Computed values

GaMgLiH6 [P42nm] / r²SCAN / net magnetic moment: 0.00 μB/formula unit